Calculated properties

* InGa3Se4 (P3m1): r2SCAN+rVV10 cell volume (8 atoms) 206.5 Å³